Ca2ZnSnO5 (space group Cmc21) (at 300 K) was studied in DFT (r2SCAN), where its frequency below which heat is carried (50%) equals 86 cm-1 and its frequency below which heat is carried (90%) equals 229 cm-1.